First-principles data

Crystal & Space group & Case & Functional & Remark & Surface energy [J/m2] \\
\hline
(230)-oriented NaAgBeSiS4 surface & Pc & - & r2SCAN & perhaps lowered by a distortion & 0.4 \\
PbCdSn2Te4 & C2/m & (010) surface, 11.1 Å film & N12 & doubtful: it includes the strain energy of another functional's geometry & 0.2 \\
(111)-oriented Ag2HgSnTeSe3 surface & Cm & - & r2SCAN+rVV10 & - & 0.4 \\
(021)-oriented NbV2S surface & Cmcm & - & r2SCAN & - & 2.1 \\
(130)-oriented CsBi2CuSe4 surface & Cmc2_1 & - & r2SCAN+rVV10 & - & 0.4 \\
YSc2O4 & Pm & (20-1) surface & r2SCAN & - & 1.2 \\
(001)-oriented Y3PtAg2 surface & P4/mmm & - & r2SCAN & - & 1.1 \\
(210)-oriented BaY2MgO5 surface & Pnma & - & r2SCAN & - & 1.3 \\
(100)-oriented full-Heusler YPd2Bi surface & - & terminated by a half layer of Pd, with YBi beneath & r2SCAN & - & 1.0 \\
BaRhIrSn2 & P4/nmm & (100) surface, 6.9 Å film & SevenNet-0 (machine-learned potential) & - & 0.7 \\
(211)-oriented defect chalcopyrite CdGa2S4 surface & - & - & r2SCAN+rVV10 & - & 0.7 \\
Ti4VGa3 & I4/mmm & (213) surface & r2SCAN & - & 2.2 \\